Calculations on Ta2Pd3Pt4 [C2/m, #12] with r2SCAN yield a number of 5d electrons per tantalum atom in filled states of 3.7, a mean energy of the filled tantalum 5d states measured from the Fermi level of -3.34 eV, a number of 4d electrons per palladium atom in filled states of 9.2, a mean energy of the filled palladium 4d states measured from the Fermi level of -3.29 eV, a number of 5d electrons per platinum atom in filled states of 8.9 and a mean energy of the filled platinum 5d states measured from the Fermi level of -3.67 eV. With PBEsol, we obtain for Hg4Be3Se2Te5 [R3m, #160] an E_form of -0.18 eV atom⁻¹. With HSE06, we obtain for Ra2NiTaO6 [Fm-3m, #225] a calculated band gap E_g of 0.00 eV. With r2SCAN+rVV10 with HSE06 band edges, we obtain for a film of hexagonal InN(0001)A on tetragonal ZrO2(101) a valence band offset of InN with respect to ZrO2 of 2.10 eV and a conduction band offset of InN with respect to ZrO2 of -2.91 eV. With r2SCAN with HSE06 band edges, we obtain for the Va_Ca defect in Ca(SCN)2 (calcium thiocyanate) [C2/c, #15] a number of unpaired electrons in the 0 charge state of 0.00, a number of unpaired electrons in the -1 charge state of 1 and a number of unpaired electrons in the -2 charge state of 0.00. With HSE06, we obtain for ordered BaAs1.25P1.75 [P1, #1] a Γ-point frequency of the computational cell's topmost phonon branch of 467.4 cm-1 and a ΔE_mix vs. P21/c BaP3 and P21/c BaAs3 of 18.23 meV atom⁻¹. With r2SCAN, we obtain for EuIrAgH6 [F-43m] a number of 5d electrons per europium atom in filled states of 1.6, a centroid of the occupied Eu 5d PDOS (E_VBM = 0) of -5.31 eV, a number of 4f electrons per europium atom in filled states of 6.9, a centroid of the occupied Eu 4f PDOS (E_VBM = 0) of -0.06 eV, a number of 5d electrons per iridium atom in filled states of 8.0 and a centroid of the occupied Ir 5d PDOS (E_VBM = 0) of -4.76 eV. Calculations on NiScGa2S5 [R3m, #160] with r2SCAN+rVV10 yield a bulk modulus B_0 of 47 GPa. With r2SCAN+U, we obtain for the neutral Va_O defect in BaV13O18 [P1, #1] (site 1a at 0.41 0.46 0.78, O-rich) a ΔM_net of 0.0 μB. Calculations on Cs4SnGe6Si2 [Cm, #8] with r2SCANh yield a calculated E_g^dir of 2.49 eV, a calculated band gap with SOC of 2.37 eV, a theoretical density of 3.87 g/cm3 and an energy above the convex hull of competing phases of 42 meV atom⁻¹. With r2SCAN, we obtain for ordered Hf0.2Zr0.8Co [P4/mmm, #123] a maximum ρλ over the transport axes of 16.1 ×10⁻¹⁶ Ω m² and a charge-current spin polarization P_j of 53 %. With HSE06, we obtain for HfH2Te [R3m, #160] a calculated E_g^dir of 1.32 eV, a calculated band gap with SOC of 0.63 eV and a calculated lowest direct bandgap including spin-orbit interaction of 1.22 eV. With Stillinger-Weber (force field), we obtain for Hg7S5Te2 [R3m, #160] (remark: without LO-TO splitting) a highest Γ-point phonon frequency of 341 cm-1. Calculations on BaMgAsH [P4/nmm, #129] with HSE06 yield an elastic modulus C13 of 25.21 GPa, an elastic modulus C33 of 45.21 GPa, an elastic modulus C44 of 27.94 GPa, a Poisson's ratio (Voigt–Reuss–Hill average) of 0.220, a polycrystalline P-wave velocity of 4.159 km s⁻¹ and a shear sound speed (polycrystalline) of 2.493 km s⁻¹. Calculations on a film of cubic BeS(110) on hexagonal ZnO(10-10) with r2SCAN+rVV10 with HSE06 band edges yield a valence band offset of BeS with respect to ZnO of 0.42 eV and a conduction band offset of BeS with respect to ZnO of 1.98 eV. With r2SCAN, we obtain for SrMgAg5 [I-4m2, #119] an elastic modulus c11 of 94.5 GPa, an elastic modulus c12 of 63.4 GPa, an elastic modulus c13 of 40.3 GPa, an elastic modulus c33 of 116 GPa, an elastic modulus c44 of 19.2 GPa and an elastic modulus c66 of 25.3 GPa.